{"compound": "SrGaSbO", "space_group": "No. 186", "method": "r2SCAN meta-GGA", "linear pressure coefficient of Eg [meV/GPa]": 2.7, "computed dE_g/d ln V [eV]": -0.14, "computed direct-gap volume deformation potential aV [eV]": -3.40, "bulk modulus [GPa]": 51.0}
{"compound": "HfSnPtTe6", "space_group": "P3m1", "method": "HSE12s", "computed E_gap [eV]": 0.0}
{"compound": "Y2ZrO5", "space_group": "No. 14", "method": "r2SCAN meta-GGA", "computed E_gap [eV]": 4.5}
{"compound": "UFeS3", "space_group": "Cmcm", "method": "HSE06 hybrid DFT", "remark": "doubtful: it relaxed to a cell whose proportions differ from the given one's by over 8%", "V/N [A^3/atom]": 20}
{"compound": "C20H14Te2", "space_group": "C2/c", "method": "r2SCAN+rVV10 shifted to the HSE06 gap", "589 nm refractive index along an indicatrix axis inclined at 24° to a": 1.88, "refractive index along the b axis at 589 nm": 2.21, "refractive index at 50° from [001] at a wavelength of 589 nm": 2.31}
{"compound": "NaYbCl4", "space_group": "No. 13", "method": "r2SCAN+rVV10", "hole effective mass at 20° from [10−1] [m₀]": 5.4, "b-axis hole effective mass [m₀]": 13, "hole effective mass at 15° from [101] [m₀]": 22}
{"compound": "TbNi4Si", "space_group": "No. 65", "method": "r2SCAN meta-GGA", "phonon free energy at 50 K [meV atom⁻¹]": 37, "phonon free energy at 100 K [meV atom⁻¹]": 34, "phonon free energy at 200 K [meV atom⁻¹]": 18, "phonon free energy at 298 K [meV atom⁻¹]": -8, "phonon free energy at 600 K [meV atom⁻¹]": -130, "phonon free energy at 1000 K [meV atom⁻¹]": -350}
{"compound": "Ca2OClF", "space_group": "No. 12", "method": "HSE06 hybrid DFT", "computed minimum vertical gap between the valence and conduction bands [eV]": 5.42, "computed band gap with SOC [eV]": 5.37}